Simulation summary

wurtzite aluminium nitride, Si atom occupying an Al lattice site paired with a Li atom occupying an Al lattice site / HSE (remark: another spin is within 0.1 eV) / total magnetization for charge state q = +1: 0 μ_B
red copper oxide (Pn-3m), Mg atom occupying a Cu lattice site / HSE (remark: the host may rearrange around Mg_Cu(-1)) / total magnetization for charge state q = -1: 0 μ_B
α-quartz silicon(IV) oxide, H at an interstitial site paired with a Hf atom occupying a Si lattice site / HSE / total magnetization for charge state q = +1: 0 μ_B / total magnetization for charge state q = -1: 0 μ_B
m-zirconium(IV) oxide, Ge atom occupying a Zr lattice site paired with a Ga atom occupying a Zr lattice site / HSE (remark: the host may rearrange around Ga_Zr–Ge_Zr(+1); a level of Ga_Zr–Ge_Zr may be missing) / total magnetization for charge state q = +1: 2 μ_B